Calculated properties

V2CAs MAX phase by r2SCAN → unit cell volume 94.24 Å³, number of atoms in the cell 8
Cs3CeSb2Te6 (C2/m) by r²SCAN+rVV10 → unit cell volume 961.9 Å³, number of atoms in the cell 24